Crystal  Space group  Method  Unit cell volume (Z = 1) [Å³]
Ca2TeSO8  P-4m2  DFT-r2SCAN  347.8